First-principles data

orthorhombic V5Rh6Ge (space group Immm, no. 71) by r2SCAN meta-GGA -> net spin moment 0.00 μB/atom
monoclinic C14H16N2OS (space group P21, no. 4) by r2SCAN+rVV10 -> E_above_hull 235 meV atom⁻¹, cohesive energy 4.77 eV/atom, ρ_calc 1.34 g/cm3
cubic RuPtGaGe (space group F-43m, no. 216) by OFR2 -> heat of formation -0.17 eV/atom
hexagonal La3YBi5 (space group P63/mcm, no. 193) by r2SCAN+rVV10 -> K_0 58 GPa
rhombohedral La8SnSb3Te4 (space group R-3m, no. 166) by r2SCAN meta-GGA -> DOS within ~0.4 eV of E_F 0.410 states/eV per atom
tetragonal BaMn2AmO5 (space group P4/mmm, no. 123) by r2SCAN+U -> net spin moment 0.66 μB/atom
Au5NiBi (space group P4/mmm) by HSE06 hybrid DFT -> heat of formation 0.13 eV/atom
YPaRh2 (space group Fm-3m) by r2SCAN meta-GGA -> heat of formation -0.67 eV/atom